DFT results

orthorhombic Sc2CaS4 [Cmcm]; r²SCAN (remark: without LO-TO splitting); ω_max(Γ): 376 cm⁻¹
BiNbO4(010)/NdBO3(011) heterojunction; r2SCAN+rVV10 with HSE06 band edges (remark: 4f levels left out); barrier height for holes going from BiNbO4 to NdBO3: 0.52 eV; barrier height for electrons going from NdBO3 to BiNbO4: -1.76 eV